{"compound": "rhombohedral FeCl₂", "space_group": "R3̄m", "method": "rev-vdW-DF2", "volume of the conventional unit cell (hexagonal axes) [Å³]": 183.0, "number of atoms in the cell": 9, "volume per atom [Å³]": 20.33}
{"compound": "α-PbO", "space_group": "P4/nmm", "method": "r²SCAN+D3(BJ)", "conventional cell volume [Å³]": 79.27, "number of atoms in the cell": 4}
{"compound": "triclinic ZrTiS₄", "space_group": "P1̄", "method": "PET-OMAD-S (machine-learned potential)", "volume of the conventional unit cell [Å³]": 222.3, "number of formula units Z": 2, "volume per atom [Å³]": 18.52}
{"compound": "hexagonal SrSn₃O₄", "space_group": "P6̄2c", "method": "r2SCAN", "conventional cell volume [Å³]": 291.0, "number of formula units Z": 2, "volume per atom [Å³]": 18.19}
{"compound": "triclinic TaS₂Br₂", "space_group": "P1̄", "method": "r²SCAN+rVV10", "volume of the conventional unit cell [Å³]": 243.5, "number of atoms in the cell": 10, "volume per atom [Å³]": 24.35}
{"compound": "RbAuBr4", "space_group": "P21/c", "method": "r²SCAN+rVV10", "cell volume [Å³]": 391.0, "number of atoms in the cell": 12}
{"compound": "trigonal Pt₂TeSe₄", "space_group": "P31m", "method": "r²SCAN+rVV10", "cell volume (Z = 9) [Å³]": 1414}
{"compound": "Ga3NSb2", "space_group": "P3m1", "method": "OFR2", "unit-cell volume (Z = 2) [Å³]": 270.0}
{"compound": "CsAgAsCl6", "space_group": "C2", "method": "HSE06", "unit cell volume (18 atoms) [Å³]": 625.3, "volume per atom [Å³]": 34.74}
{"compound": "PrMgAl4", "space_group": "F-43m", "method": "r²SCAN+rVV10", "cell volume (Z = 4) [Å³]": 485.8}
{"compound": "tetragonal Co₂CrTe₄", "space_group": "P4̄2m", "method": "vdW-DF-cx", "remark": "not the ground state; doubtful: the cell isn't fully relaxed", "unit cell volume [Å³]": 163.8, "number of formula units Z": 1}
{"compound": "Sc4HfCd5", "space_group": "P4/mmm", "method": "r2SCAN", "cell volume V [Å³]": 216.1, "number of formula units Z": 1, "volume per atom [Å³]": 21.61}
{"compound": "tetragonal Cs₂ZrClBr₅", "space_group": "I4mm", "method": "PET-OMat-S (machine-learned potential)", "volume of the conventional unit cell [Å³]": 700.8, "number of formula units Z": 2}
{"compound": "Si2GeO6", "space_group": "C2", "method": "SevenNet-0 (machine-learned potential)", "volume of the unit cell (18 atoms) [Å³]": 246.6}
{"compound": "tetragonal Sc₃MgZn₂", "space_group": "P4/mmm", "method": "r2SCAN", "unit cell volume [Å³]": 120.5, "number of formula units Z": 1}
{"compound": "monoclinic ordered In₀.₇₅Al₀.₂₅N", "space_group": "Cm", "method": "r2SCAN", "volume of the conventional unit cell (16 atoms) [Å³]": 227.2}
{"compound": "trigonal V₆NiP", "space_group": "P3", "method": "r2SCAN", "volume of the unit cell [Å³]": 296.4, "number of atoms in the cell": 24}
{"compound": "CdI2-type HfS₂", "method": "r²SCAN+rVV10", "unit cell volume [Å³]": 66.76, "number of formula units Z": 1}
{"compound": "tetragonal Cd₄SrO₅", "space_group": "I4/m", "method": "WC", "cell volume (Z = 2) [Å³]": 271.1}
{"compound": "HfZrN", "space_group": "Pmn21", "method": "PET-OMat-S (machine-learned potential)", "volume of the conventional unit cell [Å³]": 95.08, "number of atoms in the cell": 6, "volume per atom [Å³]": 15.85}
{"compound": "orthorhombic Li₂CdCl₄", "space_group": "Imma", "method": "r2SCAN", "unit-cell volume [Å³]": 603.1, "number of formula units Z": 4, "volume per atom [Å³]": 21.54}
{"compound": "BaCuSb", "space_group": "Cmcm", "method": "SevenNet-l3i5 (machine-learned potential)", "cell volume (12 atoms) [Å³]": 355.2}
{"compound": "rhombohedral Ba₂AuO₂Br", "space_group": "R3̄m", "method": "HSE06", "unit cell volume (hexagonal axes, Z = 3) [Å³]": 488.8}
{"compound": "rhombohedral GeBi₂I₂", "space_group": "R3̄m", "method": "LDA", "conventional cell volume (hexagonal axes) [Å³]": 487.6, "number of formula units Z": 3, "volume per atom [Å³]": 32.51}
{"compound": "trigonal Mg₄O₃(OH)₂", "space_group": "P3̄m1", "method": "vdW-DF3-opt2", "cell volume [Å³]": 95.70, "number of atoms in the cell": 11}
{"compound": "rock-salt GaTe", "method": "OFR2", "unit-cell volume [Å³]": 194.2, "number of formula units Z": 4}
{"compound": "trigonal YMg₅Pt₆Sn₃", "space_group": "P31m", "method": "PBE", "conventional cell volume (15 atoms) [Å³]": 300.9}
{"compound": "tetragonal PbMoO₄", "space_group": "P4/nbm", "method": "r²SCAN+rVV10", "volume of the unit cell [Å³]": 175.3, "number of atoms in the cell": 12}
{"compound": "tetragonal IrRu₈", "space_group": "I4/mmm", "method": "PBEsol", "unit cell volume (Z = 2) [Å³]": 242.0}
{"compound": "rhombohedral Ca₂HgZnS₄", "space_group": "R3m", "method": "r2SCAN", "volume of the conventional unit cell (hexagonal axes, 24 atoms) [Å³]": 638.4}
{"compound": "monoclinic TaNbP₂", "space_group": "Cm", "method": "PBE", "unit cell volume [Å³]": 383.9, "number of formula units Z": 6, "volume per atom [Å³]": 16.00}
{"compound": "hexagonal KBe₃CoF₉", "space_group": "P6̄c2", "method": "PBE+U", "cell volume [Å³]": 378.0, "number of atoms in the cell": 28, "volume per atom [Å³]": 13.50}